Computed values

monoclinic AgGa(SeO₄)₂ [C2/m, no. 12] by HSE06 -> total magnetic moment 0.00 μB per formula unit